Calculated properties

When K2Ca2C3O9 in R3, rhombohedral is calculated with DFT-r2SCAN, the elastic constant (C11) is 69.4 GPa, the elastic constant (C12) is 38.8 GPa, the elastic constant (C13) is 38.6 GPa, the elastic constant (C33) is 79.9 GPa, the elastic constant (C44) is 27.2 GPa and the elastic constant (C14) is -5.0 GPa. We ran r2SCAN+U on CaV2P3O12 in C2, monoclinic and found that its elastic constant (C11) is 221 GPa, its elastic constant (C12) is 104 GPa, its elastic constant (C13) is 98.6 GPa, its elastic constant (C22) is 221 GPa, its elastic constant (C23) is 98.9 GPa and its elastic constant (C33) is 214 GPa.